Simulation summary

| formula | space group | case | theory | result |
|---|---|---|---|---|
| Cs2InBr5 | #107 | - | r2SCAN+rVV10 | convex hull distance ΔE_hull 42 meV/atom; crystal binding energy relative to isolated atoms 3.01 eV per atom; density 4.05 g/cc |
| EuCl2 | Pnma | (011) surface, ending in Cl over Cl and Eu | r2SCAN+rVV10 | surface relaxation Δz of the outer Cl atoms (relative to the slab center, outward positive) -0.13 Å |